HSE06 predicts that tetragonal ZrZn2Ge in P4/mmm has a theoretical band gap Eg of 0.00 eV.